DFT results

1. Ag5Fe3O8 (R-3m): r2SCAN+U E_form -0.89 eV per atom
2. LiGeTaO5 (Cc): r2SCAN meta-GGA E_form -2.44 eV per atom
3. triiron tetraselenide (C2/m): r2SCAN meta-GGA E_form -0.33 eV per atom [experimental value: formation enthalpy = -212.2 kJ/mol]
4. NaCrBr₃ (Pnma): HSE06+D3 E_form -1.39 eV per atom
5. yttria (R3̄): r2SCAN meta-GGA E_form -3.84 eV per atom [experimental value: Y2O3 (C): formation enthalpy = -1905.3 kJ/mol, or -3.9494 eV/atom (298 K)]
6. BiSbO₃ (P4₁): r2SCAN meta-GGA E_form -1.34 eV per atom
7. VMnNi₆ (P4/mmm): r2SCAN+rVV10 E_form -0.20 eV per atom
8. SnZn₂O₃ (I4/mmm): SevenNet-0 (machine-learned potential) E_form -1.01 eV per atom
9. AgCaO₂ (Cmme): r2SCAN+rVV10 E_form -1.78 eV per atom
10. CaCu₄Sn₂ (I4/mcm): r2SCAN meta-GGA E_form -0.22 eV per atom
11. Li₂AlCrS₄ (P3̄m1): DFT (PBE) E_form -1.13 eV per atom
12. Li₂Al₃SbO₈ (R3̄m): r2SCAN meta-GGA E_form -2.67 eV per atom
13. InGa3O6 (Cm): rSCAN (remark: doubtful: it includes the strain energy of another functional's geometry) E_form -2.05 eV per atom
14. Mn₄Co₄C (I4/mmm): r2SCAN meta-GGA E_form -0.06 eV per atom
15. Sc₄CF₆ (P4₂/nmc): r2SCAN meta-GGA E_form -3.18 eV per atom
16. Rb2KAs7 (R3): HSEsol E_form -0.34 eV per atom